DFT results

Pd₇Cd intermetallic [Fm-3m] / OFR2 / volume of the conventional unit cell 482.2 Å³ / number of formula units Z 4
Rh₄BeAl₃ intermetallic [I4/mmm] / r2SCAN / unit cell volume (16 atoms) 201.1 Å³ / volume per atom 12.57 Å³
copper tin antimonide (Cu₂SnSb) [R3m] / r2SCAN / unit cell volume (hexagonal axes) 238.7 Å³ / number of formula units Z 3 / volume per atom 19.90 Å³
potassium zinc phosphide (K₄ZnP₂) [R-3m] / PBEsol / unit cell volume (hexagonal axes) 698.2 Å³ / number of formula units Z 3
tin silicide (SnSi₂) [Imma] / RPBE / unit cell volume (Z = 4) 303.4 Å³ / volume per atom 25.28 Å³
HfZrN2 [P4/mmm] / optB88-vdW / unit-cell volume (4 atoms) 47.95 Å³ / volume per atom 11.99 Å³
Mg₅Pt₃ intermetallic [P6₃/mcm] / r2SCAN / unit cell volume (16 atoms) 281.4 Å³
gold oxide (AuO) [C2/m] / r2SCAN+rVV10 / cell volume 119.3 Å³ / number of atoms in the cell 8
Tl₂GeClBr₅ [I4mm] / PET-OMat-S (machine-learned potential) / volume of the conventional unit cell (Z = 2) 578.6 Å³
fluorite-type LaH₂ / PET-MAD-S 1.6 (machine-learned potential) / unit cell volume (Z = 4) 182.7 Å³ / volume per atom 15.23 Å³
Ho2TeSe2 [Immm] / HSE06 / unit-cell volume 316.1 Å³ / number of formula units Z 2
calcium aluminum oxide (Ca₅Al₆O₁₄) [Cmc2₁] / r2SCAN0 / cell volume V 1255 Å³ / number of formula units Z 4 / volume per atom 12.55 Å³
CuMgOF₂ [Pnnm] / r2SCAN / unit-cell volume (Z = 4) 227.8 Å³
indium niobium oxide (InNbO₃) [Fd-3m] / r2SCAN / cell volume 1183 Å³ / number of formula units Z 16 / volume per atom 14.79 Å³
chalcopyrite MgSnAs₂ / r2SCAN / unit cell volume (16 atoms) 442.4 Å³
ytterbium manganese boride (YbMnB₄) [P4/mmm] / r2SCAN / unit cell volume 62.88 Å³ / number of atoms in the cell 6 / volume per atom 10.48 Å³
rock-salt ScN [Fm-3m] / r2SCAN / cell volume V 91.01 Å³ / number of formula units Z 4
mercury gold sulfide (Hg₃Au₂S₄) [I-42m] / r2SCAN+rVV10 / unit cell volume 450.5 Å³ / number of atoms in the cell 18 / volume per atom 25.03 Å³
magnesium cobalt germanide (MgCoGe) [P4/nmm] / r2SCAN / volume of the unit cell 90.96 Å³ / number of formula units Z 2 / volume per atom 15.16 Å³
Cd₃Zn₃TeS₃Se₂ [Cm] / PBEsol / unit cell volume (Z = 2) 583.9 Å³
potassium tantalum chloride (KTa₂Cl₁₁) [P-1] / r2SCAN+rVV10 / cell volume V (Z = 2) 745.1 Å³
Al2In [C2/m] / HSE06 / volume of the conventional unit cell 121.2 Å³ / number of formula units Z 2 / volume per atom 20.20 Å³
TiOCl [Pmmn] / r2SCAN0 / cell volume 106.1 Å³ / number of formula units Z 2 / volume per atom 17.69 Å³
CsCl-type TlCl / r2SCAN+rVV10 / volume of the unit cell 54.60 Å³ / number of formula units Z 1